BiCl<sub>6</sub>FrPb (P312, trigonal); r²SCAN+rVV10; modulus of the bismuth nuclear quadrupole coupling e²Qq/h: 3.14 MHz; highest ν<sub>NQR</sub>(Bi): 0.524 MHz; chlorine electric field gradient (V<sub>zz</sub>): 7.19 ×10²¹ V/m²; EFG asymmetry parameter η at the Cl site: 0.86; modulus of the chlorine nuclear quadrupole coupling e²Qq/h: 14.2 MHz; highest ν<sub>NQR</sub>(Cl): 7.93 MHz
hexagonal WO3 (P6/mmm); MS-PBEl; electron band mass: 0.26 m0 [measured: WO3 (P21/c): electron mass 0.9 m_e (298 K, approximate value)]
zinc-blende GaAs (F-43m), Na on Ga's site; r²SCAN with HSE06 band edges (remark: further charges may be stable); PL FWHM (300 K, hole capture, initial charge -2): 0.26 eV
polar orthorhombic hafnium oxide (Pca2<sub>1</sub>, orthorhombic), Sr replacing Hf adjacent to Sr replacing Hf; PBE0 (remark: the host may rearrange around Sr_Hf–Sr_Hf(+2)); transition level ε(+2/0) measured from the VBM: 1.03 eV
barium digermanate (Cmce, orthorhombic); r2SCAN; ⟨q<sub>Bader</sub>⟩(Ba): 1.63 e; ⟨q<sub>Bader</sub>⟩(Ge): 2.48 e; ⟨q<sub>Bader</sub>⟩(O): -1.32 e
BaLu<sub>2</sub>O<sub>4</sub> (Fd-3m, cubic), electrons in the conduction band; r²SCAN + spin-orbit coupling; Seebeck coefficient (1e+18 cm⁻³ doping, 900 K): -525 μV K⁻¹; Seebeck coefficient (1e+19 cm⁻³ doping, 900 K): -328 μV K⁻¹; Seebeck coefficient (1e+20 cm⁻³ doping, 900 K): -149 μV K⁻¹
Cs<sub>5</sub>O<sub>6</sub>Os (C2/m, monoclinic); r2SCAN; ΔE<sub>hull</sub>: 2 meV atom⁻¹; cohesive energy E<sub>c</sub>: 3.85 eV per atom; mass density: 5.99 g/cm³; formation energy E<sub>f</sub> calculated with spin–orbit coupling (SOC): -1.471 eV per atom
rubidium sodium dysprosium fluoride Rb₂NaDyF₆ (Fm-3m); r2SCAN (remark: 4f levels left out); ΔE<sub>hull</sub>: 0.0 meV atom⁻¹; mass density: 4.54 g/cm³